r2SCAN predicts that Na4Cu10S9 (space group P3m1) has a volume of the conventional unit cell of 400.0 Å³ and a number of formula units Z of 1.
r2SCAN+rVV10 gives Ba2RhInN (space group P4/mmm) a volume of the conventional unit cell (Z = 1) of 132.1 Å³.
HSE06 gives Au4In7Sn (space group P-43m) a volume of the conventional unit cell (12 atoms) of 286.3 Å³.
PET-MAD-S 1.6+D3(BJ) (machine-learned potential) gives LuInCl6 (space group C2/m) a volume of the conventional unit cell (32 atoms) of 879.5 Å³.
r2SCANh predicts that MgCdSi2P4 (space group I-4) has a volume of the conventional unit cell of 335.0 Å³, a number of atoms in the cell of 16 and a volume per atom of 20.94 Å³.
SCAN+rVV10 gives PtMn (space group R-3m) (remark: not the ground state; doubtful) a volume of the conventional unit cell (hexagonal axes, 12 atoms) of 151.9 Å³.
PET-MAD-S 1.6 (machine-learned potential) gives In4NAs2P (space group P3m1) a volume of the conventional unit cell (Z = 1) of 193.7 Å³.
r2SCAN+rVV10 predicts that K8Li8Cd3S11 (space group P3m1) has a volume of the conventional unit cell (30 atoms) of 679.2 Å³.
PET-OMat-S (machine-learned potential) gives Mo3Pb (space group Pm-3n) a volume of the conventional unit cell of 138.3 Å³, a number of formula units Z of 2 and a volume per atom of 17.28 Å³.
PBEsol gives Ba3N2 (space group P-3m1) a volume of the conventional unit cell of 143.3 Å³, a number of formula units Z of 1 and a volume per atom of 28.65 Å³.
r2SCAN+rVV10 gives Zr2FeP2 (space group P-3m1) a volume of the conventional unit cell (10 atoms) of 160.5 Å³.
r2SCAN+D4 predicts that Nb5S2 (space group I4/mmm) has a volume of the conventional unit cell of 241.2 Å³ and a number of formula units Z of 2.
r2SCAN gives Zn2Sn2As2PSb (space group P1) a volume of the conventional unit cell (8 atoms) of 208.0 Å³.
M06-SX gives In2AlPAs2 (space group Cm) a volume of the conventional unit cell of 301.8 Å³ and a number of atoms in the cell of 12.
PBE gives KLaZr2O6 (space group Pmma) a volume of the conventional unit cell (20 atoms) of 284.3 Å³.
PBEsol gives GeZr2C3 (space group P3m1) a volume of the conventional unit cell of 177.0 Å³ and a number of formula units Z of 2.